Simulation summary

When monoclinic Mo$_{2}$Ti$_{2}$C$_{3}$ (space group No. 12) is calculated with anisotropic Eliashberg theory in PBEsol, the anisotropic Eliashberg T$_{c}$ is 0.0 K.
When BiSc2O2 (space group I4/mmm) is calculated with anisotropic Eliashberg theory in PBEsol, the anisotropic Eliashberg T$_{c}$ is 0.7 K.